Formula & Symmetry & Functional & Result \\
\hline
Cu$_{2}$O$_{4}$SiZn & P-3m1, trigonal & MACE-MPA-0 (machine-learned potential) & cell volume V (Z = 1) 87.07 Å³ \\
ordered In$_{0.5}$Ga$_{0.5}$As & Pmm2, orthorhombic & PBEsol+D3 & volume of the conventional unit cell 80.66 Å³; number of atoms in the cell 4 \\
H$_{3}$MgNa & Pnma, orthorhombic & r2SCAN+rVV10 & unit-cell volume 217.8 Å³; number of atoms in the cell 20 \\
L12 CdPt$_{3}$ & - & PBEsol & conventional cell volume (Z = 1) 63.09 Å³ \\
F$_{5}$MnSr & C2/c, monoclinic & r2SCAN+U & unit cell volume (28 atoms) 450.2 Å³ \\
AgHgPS$_{4}$ & Pc, monoclinic & r²SCAN & volume of the unit cell (Z = 2) 312.6 Å³; volume per atom 22.33 Å³ \\
Cr$_{2}$NiO$_{6}$Sn & R3, rhombohedral & r2SCAN+rVV10 & cell volume (hexagonal axes, Z = 3) 307.7 Å³ \\
Ag$_{6}$Cu & Fmmm, orthorhombic & PET-OMat-S (machine-learned potential) & cell volume V (Z = 4) 474.9 Å³; volume per atom 16.96 Å³ \\
CN$_{2}$Ti$_{2}$V & P-3m1, trigonal & SevenNet-0 (machine-learned potential) & cell volume V (6 atoms) 57.80 Å³ \\
CsSbSr$_{2}$ & Fm-3m, cubic & r2SCAN+rVV10 & unit cell volume (Z = 4) 580.2 Å³ \\
GeLaPdSi & Cmcm, orthorhombic & r²SCAN & cell volume 325.6 Å³; number of atoms in the cell 16 \\
Bi$_{8}$Cu$_{2}$La$_{4}$Ni & I-42m, tetragonal & PBE & conventional cell volume 853.2 Å³; number of formula units Z 2 \\
B$_{14}$CdSbTi$_{8}$ & Pmn2$_{1}$, orthorhombic & r²SCAN & cell volume (48 atoms) 481.0 Å³ \\
Gd$_{3}$LuMo$_{6}$O$_{24}$ & P1, triclinic & r²SCAN & volume of the conventional unit cell 461.0 Å³; number of formula units Z 1 \\
Ge$_{2}$O$_{6}$Zr & C2/c, monoclinic & r²SCAN & volume of the unit cell 514.1 Å³; number of atoms in the cell 36; volume per atom 14.28 Å³ \\
Sc4IrAg3 & P4/mmm & LDA & volume of the unit cell (8 atoms) 143.0 Å³; volume per atom 17.87 Å³ \\
Cl$_{3}$Zr & P6$_{3}$/mcm, hexagonal & r2SCAN+rVV10 & cell volume 209.7 Å³; number of formula units Z 2; volume per atom 26.21 Å³ \\
PbSn$_{3}$Te$_{4}$ & Pm-3m, cubic & r2SCAN+rVV10 & cell volume V (Z = 1) 260.9 Å³ \\
InIr$_{3}$Na$_{4}$S$_{8}$ & R-3m, rhombohedral & r²SCAN & volume of the conventional unit cell (hexagonal axes) 890.9 Å³; number of formula units Z 3 \\
TlYSe2 & R-3m & r2SCANh & conventional cell volume (hexagonal axes) 349.3 Å³; number of atoms in the cell 12 \\
trirutile-type MgO$_{6}$Ta$_{2}$ & - & r²SCAN & cell volume V (18 atoms) 205.2 Å³; volume per atom 11.40 Å³ \\
CoLaO$_{2}$ & R-3m, rhombohedral & r2SCAN+U & cell volume V (hexagonal axes) 219.2 Å³; number of atoms in the cell 12 \\
BiI$_{6}$Sb & P312, trigonal & PBE+D3(BJ) & cell volume V (8 atoms) 331.1 Å³ \\
AsTeY & Pnma, orthorhombic & r²SCAN & unit cell volume 305.6 Å³; number of formula units Z 4 \\